According to PBEsol+DMFT, cubic Ru3Si (space group Fm-3m) has an electronic heat capacity coefficient γ of 30.576 mJ/(mol K²). According to PBEsol+DMFT, the (110) surface of Rh3CoGa4 (space group P4/mmm) (6.3 Å film) has an electronic heat capacity coefficient γ of 18.688 mJ/(mol K²). At the PBEsol+DMFT level, ScZr4Co5 (space group P4/mmm) shows an electronic heat capacity coefficient γ of 47.17 mJ/(mol K²). At the PBEsol+DMFT level, CaRhP (space group P63/mmc) shows an electronic heat capacity coefficient γ of 4.626 mJ/(mol K²). At the PBEsol+DMFT level, tetragonal Mo2Al3 (space group P4/m) shows an electronic heat capacity coefficient γ of 9.275 mJ/(mol K²). According to PBEsol+DMFT, orthorhombic W2Au10Zn3Pd (space group Amm2) (under biaxial strain of -0.5% in the (001) plane) has an electronic heat capacity coefficient γ of 16.05 mJ/(mol K²). At the PBEsol+DMFT level, Sc3TiZn4 (space group P4/mmm) shows an electronic heat capacity coefficient γ of 23.608 mJ/(mol K²). At the PBEsol+DMFT level, trigonal Ga2CuGeO5 (space group P3m1) shows an electronic heat capacity coefficient γ of 6.525 mJ/(mol K²).